Calculated properties

Formula; Space group; Method; Result
rhombohedral Ba2NiTe3O12; R-3m; r2SCAN+U; net magnetization 0.00 μ_B/atom
monoclinic CaC; C2/m; r2SCAN+rVV10; "unscreened plasma frequency 3.26 eV; rms Fermi velocity ⟨v_F²⟩^(1/2) 4.29 ×10⁵ m/s; ρ0λ product 21.0 ×10⁻¹⁶ Ω m²; lowest free-carrier plasma energy 1.59 eV; maximum plasma frequency 4.22 eV; product of resistivity and electron mean free path along the most favourable axis 13.2 ×10⁻¹⁶ Ω m²"